Simulation summary

Q: What does r2SCAN with spin–orbit coupling give for free carriers (electrons) in hexagonal SmLiGe (P-62m) (remark: The undoped crystal's own electrons and holes change the coefficient by 10 μV/K or more up to 10¹⁹ per cm³ at 300 K, up to 10²⁰ at 600 K and up to 10²⁰ at 900 K, and the second set's often at heavier doping and lower temperature too. Those values hang on the overlap, and on giving electrons and holes the same relaxation time. r2SCAN can close a real gap. In the DFT code and without spin-orbit coupling, HSE06 gives these bands no gap)?
A: The Seebeck coefficient at 600 K and a carrier concentration of 1e+18 cm⁻³ is -47 uV/K, the Seebeck coefficient at 600 K and a carrier concentration of 1e+19 cm⁻³ is -53 uV/K, the Seebeck coefficient at 600 K and a carrier concentration of 1e+20 cm⁻³ is -76 uV/K and the Seebeck coefficient at 600 K and a carrier concentration of 1e+21 cm⁻³ is -23 uV/K.

Task: estimate the r2SCAN with spin–orbit coupling result for free carriers (electrons) in trigonal RhMgAgF<sub>6</sub> (P-31c) (remark: The electrons are so heavy that they may hop rather than move in bands, which the calculation assumes).
Answer: Seebeck coefficient at 600 K and a carrier concentration of 1e+18 cm⁻³ -838 uV/K, Seebeck coefficient at 600 K and a carrier concentration of 1e+19 cm⁻³ -640 uV/K, Seebeck coefficient at 600 K and a carrier concentration of 1e+20 cm⁻³ -441 uV/K and Seebeck coefficient at 600 K and a carrier concentration of 1e+21 cm⁻³ -242 uV/K